Simulation summary

tetragonal Ba4HfTi3O12 [No. 107] / r²SCAN / average electronic contribution to the dielectric constant: 5.25
tetragonal Cd2OS [No. 122] / r²SCAN / average electronic contribution to the dielectric constant: 6.09
trigonal NaDy(SO4)2·H2O [No. 152] / r²SCAN / average electronic contribution to the dielectric constant: 2.56